Simulation summary

| compound | space group | theory | result |
|---|---|---|---|
| C3H7NO4 | Pna21 | r2SCAN+rVV10 | 2p orbital population per C atom (occupied states) 2.8; C 2p-band center vs. VBM (occupied states) -4.85 eV; 1s orbital population per H atom (occupied states) 0.6; H 1s-band center vs. VBM (occupied states) -5.27 eV; 2p orbital population per O atom (occupied states) 4.6; O 2p-band center vs. VBM (occupied states) -3.10 eV |
| intermetallic Fe8Ir | I4/mmm, tetragonal | r²SCAN | 3d orbital population per Fe atom (occupied states) 6.7; normalized first moment of the occupied Fe 3d projected density of states about EF -2.48 eV; 5d orbital population per Ir atom (occupied states) 8.1; normalized first moment of the occupied Ir 5d projected density of states about EF -3.35 eV |
| NaCoPaO4 (sodium cobalt protactinium oxide) | Imma, orthorhombic | r2SCAN+U | 2p orbital population per O atom (occupied states) 4.8; O 2p-band center vs. VBM (occupied states) -2.45 eV |
| V3OF11 | P1 | r2SCAN+U+rVV10 | 3d orbital population per V atom (occupied states) 2.7; V 3d-band center vs. VBM (occupied states) -4.23 eV; 2p orbital population per O atom (occupied states) 4.5; O 2p-band center vs. VBM (occupied states) -3.47 eV; 2p orbital population per F atom (occupied states) 5.5; F 2p-band center vs. VBM (occupied states) -3.91 eV |
| intermetallic Fe3Pd2Pt | Cmmm, orthorhombic | r²SCAN | 3d orbital population per Fe atom (occupied states) 6.5; normalized first moment of the occupied Fe 3d projected density of states about EF -3.24 eV; 4d orbital population per Pd atom (occupied states) 9.3; normalized first moment of the occupied Pd 4d projected density of states about EF -3.53 eV; 5d orbital population per Pt atom (occupied states) 9.1; normalized first moment of the occupied Pt 5d projected density of states about EF -3.72 eV |
| Ba4LaPu3O12 (barium lanthanum plutonium oxide) | C2/m, monoclinic | r2SCAN+U | 6d orbital population per Pu atom (occupied states) 1.5; Pu 6d-band center vs. VBM (occupied states) -3.50 eV; 5f orbital population per Pu atom (occupied states) 4.8; Pu 5f-band center vs. VBM (occupied states) -1.54 eV; 2p orbital population per O atom (occupied states) 4.9; O 2p-band center vs. VBM (occupied states) -2.66 eV |
| K2PaNpS4 (potassium protactinium neptunium sulfide) | P2/m, monoclinic | r2SCAN+rVV10 | 3p orbital population per K atom (occupied states) 6.0; normalized first moment of the occupied K 3p projected density of states about EF -15.22 eV; 6d orbital population per Pa atom (occupied states) 2.5; 5f orbital population per Pa atom (occupied states) 1.8; normalized first moment of the occupied Pa 5f projected density of states about EF -1.23 eV; 6d orbital population per Np atom (occupied states) 2.0 |
| Ac2AlN3 | Cmce | r²SCAN | 3p orbital population per Al atom (occupied states) 0.9; Al 3p-band center vs. VBM (occupied states) -3.10 eV; 6d orbital population per Ac atom (occupied states) 1.4; Ac 6d-band center vs. VBM (occupied states) -2.00 eV; 5f orbital population per Ac atom (occupied states) 0.4; Ac 5f-band center vs. VBM (occupied states) -1.82 eV |
| CaNb2O6 (calcium niobium oxide) | P-31m, trigonal | r²SCAN | 4d orbital population per Nb atom (occupied states) 2.5; Nb 4d-band center vs. VBM (occupied states) -3.35 eV; 2p orbital population per O atom (occupied states) 4.9; O 2p-band center vs. VBM (occupied states) -1.80 eV |
| Sr2Ir3PtGe4 | P-4m2 | r²SCAN | 5d orbital population per Ir atom (occupied states) 8.2; normalized first moment of the occupied Ir 5d projected density of states about EF -2.95 eV; 5d orbital population per Pt atom (occupied states) 9.0; normalized first moment of the occupied Pt 5d projected density of states about EF -4.09 eV; 4s orbital population per Ge atom (occupied states) 1.5; normalized first moment of the occupied Ge 4s projected density of states about EF -9.31 eV |
| intermetallic HfCo4Cu | F-43m, cubic | r²SCAN | 5d orbital population per Hf atom (occupied states) 3.3; normalized first moment of the occupied Hf 5d projected density of states about EF -2.90 eV; 3d orbital population per Co atom (occupied states) 7.8; normalized first moment of the occupied Co 3d projected density of states about EF -2.82 eV; 3d orbital population per Cu atom (occupied states) 9.7; normalized first moment of the occupied Cu 3d projected density of states about EF -2.97 eV |
| Eu2Sn3O8 | C2/m | r²SCAN | 5d orbital population per Eu atom (occupied states) 0.8; normalized first moment of the occupied Eu 5d projected density of states about EF -5.85 eV; 4f orbital population per Eu atom (occupied states) 6.8; normalized first moment of the occupied Eu 4f projected density of states about EF -0.25 eV; 5s orbital population per Sn atom (occupied states) 0.7; normalized first moment of the occupied Sn 5s projected density of states about EF -9.57 eV |